{"formula": "rhombohedral BaAl2Sb2O7", "sg": "No. 155", "xc": "derived from AFQMC on cohesion (with the RPA's size correction)", "correlation part of the cohesive energy [eV/atom]": 1.98}